Computed values

r2SCAN+rVV10 predicts that KNa3Th2P4 (P-3m1) has a conventional cell volume (20 atoms) of 512.0 Å³.

r2SCAN+rVV10 predicts that CeEuO2Br2 (No. 99) has a volume of the unit cell of 122.2 Å³ and a number of atoms in the cell of 6.